First-principles data

Crystal; Symmetry; Theory; Result
Sc6P2OS3; C2/m; r2SCAN; "imaginary part of the interband dielectric function at 0.5 eV 76; imaginary part of the interband dielectric function at 0.75 eV 25; imaginary part of the interband dielectric function at 1 eV 15; imaginary part of the interband dielectric function at 1.25 eV 9.6; imaginary part of the interband dielectric function at 1.5 eV 6.0; imaginary part of the interband dielectric function at 2 eV 3.4"
NdNiGa; No. 62; r2SCAN; "temperature coefficient of resistivity at 300 K 0.35 % per K; ρ(77 K) 16 uOhm cm; ρ_wire (8 nm, 300 K, best of three axes) 100 uOhm cm; current-weighted electron mean free path at 300 K 2.8 nm; Drude scattering time τ at 300 K 7.8 fs; electronic part of the thermal conductivity at 300 K derived from the electrical resistivity via the W–F law 8.8 W/(m K)"